First-principles data

1. Ga4CdAs4S in R3m, #160: a photovoltaic cell's simulation (drift-diffusion, with HSE06's gap and AMSET on r²SCAN's bands) η_PV (450 nm laser illumination) 32.0 %, fill factor (FF) under a 450 nm laser 84 %, short-circuit responsivity under a 450 nm laser 361 mA/W, open-circuit voltage under 450 nm laser illumination 1.05 V